Compound & Symmetry & Method & Result \\
\hline
Ga2Rh2HfMg & P-3m1 & DFT-r2SCAN & energy above hull 101 meV/atom; cohesive energy 4.75 eV/atom; states at Fermi level 0.53 per eV per atom; unenhanced Sommerfeld coefficient 7.50 mJ/(mol K²); density 9.46 g/cm³; formation energy with spin-orbit coupling -0.646 eV/atom \\
PbGeSi2O8 & Immm & DFT-r2SCAN & lowest optical phonon at the zone centre (negative if imaginary) 102.1 cm⁻¹; mean linear thermal expansion coefficient at 300 K 6.301 10⁻⁶/K; mean Grüneisen parameter at 300 K 1.539; heat capacity at constant pressure at 300 K 203.4 J/(mol K); entropy at 298.15 K 168.5 J/(mol K) \\
RuCu & P4/mmm & DFT-PBEsol & lowest optical phonon at the zone centre (negative if imaginary) 166.8 cm⁻¹; mean linear thermal expansion coefficient at 300 K 10.78 10⁻⁶/K; mean Grüneisen parameter at 300 K 2.391; heat capacity at constant pressure at 300 K 50.04 J/(mol K); entropy at 298.15 K 66.16 J/(mol K) \\
IrIn$_{2}$Sn & Cmcm & DFT-r2SCAN & energy above hull 124 meV/atom; cohesive energy 3.96 eV/atom; states at Fermi level 0.33 per eV per atom; unenhanced Sommerfeld coefficient 3.12 mJ/(mol K²); density 10.6 g/cm³; formation energy with spin-orbit coupling -0.154 eV/atom \\